Q: What does rev-vdW-DF2 give for tetragonal Sn5MgO6 (P4mm, #99)?
A: The cell volume is 215.2 Å³, the number of atoms in the cell is 12 and the volume per atom is 17.93 Å³.

Task: estimate the vdW-DF2 result for tungstenite (WS2) (P6_3/mmc, #194).
Answer: cell volume V 120.9 Å³ and number of atoms in the cell 6

Q: What does PBE give for tetragonal Zn2LaCAs (P4mm, #99)?
A: The unit cell volume is 96.80 Å³ and the number of atoms in the cell is 5.

Q: What does r2SCAN give for cubic CrSi2N4 (Fd-3m, #227)?
A: The unit cell volume is 495.0 Å³ and the number of atoms in the cell is 56.

Task: estimate the PET-MAD-S 1.6 (machine-learned potential) result for cubic perovskite MgTlF3.
Answer: conventional cell volume (5 atoms) 67.66 Å³

Q: What does r2SCAN give for cubic In2Bi3 (I-43d, #220)?
A: The unit cell volume (Z = 8) is 1304 Å³ and the volume per atom is 32.61 Å³.

Q: What does PET-MAD-S 1.6 (machine-learned potential) give for orthorhombic TiNbO4 (Cmmm, #65)?
A: The conventional cell volume is 133.2 Å³ and the number of formula units Z is 2.

Task: estimate the r2SCAN+rVV10 result for SrCaBr4 (P2/m).
Answer: volume of the unit cell 205.4 Å³, number of formula units Z 1 and volume per atom 34.24 Å³

Q: What does WC give for orthorhombic ordered Ga0.25Sc0.25In0.5N (Cmmm, #65)?
A: The conventional cell volume is 187.3 Å³ and the number of atoms in the cell is 16.

Task: estimate the r2SCAN result for monoclinic ScNi3CuH4 (Cm, #8).
Answer: volume of the conventional unit cell 146.0 Å³ and number of atoms in the cell 18

Task: estimate the PBEsol result for monoclinic Tl2SnPbS3 (Cm, #8).
Answer: cell volume V (14 atoms) 369.7 Å³ and volume per atom 26.41 Å³

Q: What does r2SCAN give for tetragonal Ca2IrZn3Ga4 (P-4m2, #115)?
A: The unit-cell volume is 184.9 Å³, the number of atoms in the cell is 10 and the volume per atom is 18.49 Å³.

Q: What does PBEsol give for Sr2CuInO3Se (P4/nmm)?
A: The unit-cell volume (Z = 2) is 263.9 Å³.

Task: estimate the HSE06+D3 result for trigonal ordered Ga0.875Al0.125Te0.375Se0.625 (P3m1, #156).
Answer: unit cell volume (16 atoms) 435.6 Å³

Q: What does PBEsol give for C (Fd-3m)?
A: The unit cell volume is 45.07 Å³ and the number of atoms in the cell is 8.

Q: What does revPBE0 give for Ca2MgNAs (P4/mmm) (remark: doubtful: the cell isn't fully relaxed)?
A: The cell volume V (Z = 1) is 97.55 Å³.

Q: What does PBE+D3(BJ) give for hexagonal InGaTe2 (P-6m2, #187)?
A: The cell volume is 260.7 Å³, the number of formula units Z is 2 and the volume per atom is 32.59 Å³.

Task: estimate the PBEsol result for W3Ta (P4/mmm).
Answer: unit cell volume (4 atoms) 64.38 Å³

Task: estimate the r2SCAN+U result for orthorhombic CsFeCrF6 (Imma, #74).
Answer: unit cell volume (Z = 4) 567.4 Å³ and volume per atom 15.76 Å³

Task: estimate the r2SCAN+D3(BJ) result for orthorhombic SrCaPd2O6 (Amm2, #38).
Answer: unit cell volume 232.2 Å³ and number of formula units Z 2

Task: estimate the PBE+SOC result for hexagonal WP (P-6m2, #187).
Answer: unit cell volume 29.21 Å³, number of formula units Z 1 and volume per atom 14.60 Å³

Q: What does r2SCAN+rVV10 give for rhombohedral Na2Pb2TeSe2 (R-3m, #166)?
A: The unit cell volume (hexagonal axes, Z = 3) is 608.8 Å³.

Task: estimate the PET-OMat-S (machine-learned potential) result for rhombohedral SiGe (R3m, #160).
Answer: volume of the unit cell (hexagonal axes) 921.9 Å³ and number of formula units Z 21

Q: What does Stillinger-Weber (force field) give for rhombohedral Zn4Hg3Se3Te4 (R3m, #160)?
A: The conventional cell volume (hexagonal axes, 42 atoms) is 1164 Å³.